Simulation summary

We ran DFT-r2SCAN on K3EuSi3O10H2 (space group Pnma) and found that its me* along a is 6.6 m0 and its electron effective mass along [001] is 15 m0.
When TiNi6Si (space group P4/mmm) is calculated with OFR2, the volumetric mass density is 8.21 g/cm^3 and the total density of states (TDOS) at EF is 0.32 per eV per atom.
We ran r2SCAN+U on Mn3CaK4F12 (space group Im-3m) and found that its E_hull is 12 meV atom⁻¹ and its volumetric mass density is 3.19 g/cm^3.
When Ba3Sb2 (space group P-3m1) is calculated with PET-OMat-S (machine-learned potential), the minimum optical phonon frequency ω_min at the Γ point (imaginary modes negative) is 56.68 cm⁻¹, the average κL at room temperature is 0.718 W m⁻¹ K⁻¹, the phonon thermal conductivity perpendicular to the c-axis at room temperature is 0.726 W m⁻¹ K⁻¹, the lattice thermal conductivity κL along c at room temperature is 0.703 W m⁻¹ K⁻¹ and the isotopically pure lattice thermal conductivity κ_pure at room temperature, averaged over x, y and z is 0.719 W m⁻¹ K⁻¹.
When NiIrGa2 (space group P4/mmm) is calculated with DFT-r2SCAN (remark: metallic, and in good metals electrons carry most of the heat), the B/G is 3.35, the longitudinal sound velocity is 4.78 km s⁻¹, the transverse elastic wave velocity vt is 2.21 km s⁻¹, the average acoustic velocity is 2.49 km s⁻¹, the θD is 316 K and the minimum lattice thermal conductivity is 0.93 W m⁻¹ K⁻¹.
We ran r2SCAN+rVV10 on hexagonal Ti2AlC(0001) on a monoclinic Mg3P2O8(011) substrate (remark: this method failed a lab check: work of separation) and found that its interfacial work of separation is 1.22 J/m^2.
We ran DFT-r2SCAN on the (110) surface plane of α-Mg2C3 (top layer Mg, then C) and found that its surface energy γ is 0.98 J/m^2.
We ran DFT-HSE06 on the (001) surface of monazite-type LaAsO4 (space group P21/c) (ending in O over 2 O, from the bulk band edges) and found that its E_vac − E_CBM is 2.40 eV.
We ran DFT-r2SCAN on ZnCuTa2 (space group P4mm) and found that its Ta 5d contribution to N(EF) in states per eV per Ta atom is 0.90, its Cu 3d contribution to N(EF) in states per eV per Cu atom is 0.11 and its Zn 3d contribution to N(EF) in states per eV per Zn atom is 0.014.
We ran DFT-r2SCAN on Au6TiY (space group Pmm2) and found that its elastic shear modulus is 39.3 GPa, its Young's modulus is 107 GPa, its Poisson's ratio σ is 0.36, its volumetric mass density is 14.9 g/cm^3, its bulk modulus is 130 GPa and its universal elastic anisotropy index is 0.50.
We ran SevenNet-l3i5 (machine-learned potential) on SnNiRhLaSb (space group P4/nmm) and found that its elastic constant C44 is 33.95 GPa, its ν (Hill average) is 0.375, its isotropic aggregate VP is 4.147 km s⁻¹, its polycrystalline transverse sound velocity is 1.853 km s⁻¹ and its Debye characteristic temperature from elastic data is 225.4 K.
When Co3OF5 (space group P-1) is calculated with DFT-HSE06, the theoretical E_gap is 2.49 eV.
When V2SiO5 (space group Fddd) (temperature: 600) is calculated with DFT-r2SCAN, the four-phonon (4ph) share of scattering among the phonons responsible for heat transport at 600 K from the Peierls–Boltzmann equation in r2SCAN is 12.4 % and the mean free path above which phonons carry half of the heat at 600 K (Boltzmann transport, r²SCAN) is 6.0 nm.
We ran PET-OMat-S (machine-learned potential) on Y3ScGeBiS2 (space group Pm) and found that its heat of formation is -1.36 eV atom⁻¹.
When a neutral S_Cu center in ordered CuS0.5Te0.5 (space group I-42d) (32 atoms per supercell) is calculated with DFT-r2SCAN, the largest atomic shift in the host crystal is 0.686 Å.
We ran DFT-HSE06 on the Mg_Al-Ca_La complex in rhombohedral AlLaO3 (space group R-3c) (remark: the host may rearrange around Ca_La–Mg_Al(+1); a level of Ca_La–Mg_Al may be missing) and found that its total magnetization for charge state q = +1 is 1 Bohr magnetons.
We ran DFT-r2SCAN on HfZnF6 (space group R-3) and found that its B/G is 0.57, its longitudinal sound velocity is 2.96 km s⁻¹, its transverse elastic wave velocity vt is 2.14 km s⁻¹, its average acoustic velocity is 2.32 km s⁻¹, its θD is 283 K and its minimum lattice thermal conductivity is 0.68 W m⁻¹ K⁻¹.
We ran DFT-r2SCAN on Ga2Zn2Ba3 (space group C2/m) and found that its Ba 5d contribution to N(EF) in states per eV per Ba atom is 0.86, its Zn 3d contribution to N(EF) in states per eV per Zn atom is 0.007, its Ga 4s contribution to N(EF) in states per eV per Ga atom is 0.023 and its Ga 4p contribution to N(EF) in states per eV per Ga atom is 0.93.
We ran r2SCAN+rVV10 on tetragonal Hf2Si(001) on an α-Al(100) substrate and found that its interfacial work of separation is 3.69 J/m^2, its minimum interfacial distance is 2.88 Å and its CPD is 0.0875 eV.
When vanadium dissolved at low concentration in β-Ta2N is calculated with DFT-r2SCAN, the enthalpy of dissolution per V atom is -0.19 eV, the V solution enthalpy at saturation is 0.29 eV and the ΔV per V atom is -3.7 Å³.
We ran DFT-r2SCAN on Zn2Ca5Sb (space group I4/mcm) and found that its cell volume per atom is 29.4 Å^3/atom.
We ran r2SCAN+rVV10 on the (10-2) surface of PrBi3Se6 (space group P21/m) (remark: perhaps lowered by a distortion) and found that its surface energy γ is 0.42 J/m^2.
When Li3F2Cl (space group P-3m1) is calculated with DFT-PBEsol, the cell volume per atom is 10.7 Å^3/atom.
When the La0.7Ti0.3O1.41N0.16/GaN interface is calculated with r2SCAN with hybrid band edges (remark: a learned potential made the glass), the hole barrier height is 0.154 eV.